We ran MACE-MPA-0+D3(BJ) (machine-learned potential) on rhombohedral AlInO3 (R32) and found that its cell volume V (hexagonal axes, 30 atoms) is 319.5 Å³.
We ran SevenNet-0 (machine-learned potential) on orthorhombic PdSnS2 (Imma) and found that its cell volume V is 360.9 Å³ and its number of atoms in the cell is 16.